DFT-r2SCAN predicts that a (110) slab of B2 RhSc (top layer RhSc, then RhSc) has a γ_surf of 1.83 J/m2.
DFT-r2SCAN gives the (010) surface of Ca2Pd2Sn (space group C2/c) a γ_surf of 0.91 J/m2.
DFT (LDA) predicts that a (100) slab of CdHgOSe (space group Pca21) (16.7 Å slab) (remark: doubtful: it includes the strain energy of another functional's geometry) has a γ_surf of 0.50 J/m2.
DFT-r2SCAN predicts that a (311) slab of spinel Al2CdS4 (space group Fd-3m) (differently terminated) has a γ_surf of 0.76 J/m2.
DFT-r2SCAN gives a (210) slab of CrMo24W7 (space group Fm-3m) (ISPIN = 1) a γ_surf of 3.51 J/m2.
DFT-PBEsol gives a (001) slab of Fe4Ni7Pd (space group P-1) (12.3 Å slab) a γ_surf of 2.50 J/m2.
DFT-r2SCAN predicts that a (001) slab of In6IrSr (space group Pmma) (top layer half a layer of In, then In) has a γ_surf of 0.79 J/m2.
DFT-r2SCAN gives the (10-1) surface of Mg8MoSn7Sb15Te (space group P1) a γ_surf of 0.45 J/m2.
r²SCAN+rVV10 gives a (210) slab of BiRhTe (space group P213) a γ_surf of 1.22 J/m2.
DFT-r2SCAN gives the (11-20) surface of Mg7Ga4 (space group P-6m2) a γ_surf of 0.82 J/m2.
DFT-PBEsol predicts that a (100) slab of La3Si (space group P42/n) has a γ_surf of 0.94 J/m2.
DFT-r2SCAN gives a (02-23) slab of NV4 (space group P3121) a γ_surf of 2.40 J/m2.
AM05 predicts that a (100) slab of ClKORb2 (space group Cmcm) (8.2 Å slab) (remark: doubtful: it includes the strain energy of another functional's geometry) has a γ_surf of 0.32 J/m2.
DFT-r2SCAN predicts that a (0001) slab of AlB4Hf (space group P6/mmm) has a γ_surf of 1.41 J/m2.
DFT-r2SCAN gives a (301) slab of Hf2MoSi2 (space group P4/mbm) a γ_surf of 2.47 J/m2.
r²SCAN+SOC gives a (010) slab of Bi3Se2TeY6 (space group C2/m) (12.8 Å slab) a γ_surf of 0.97 J/m2.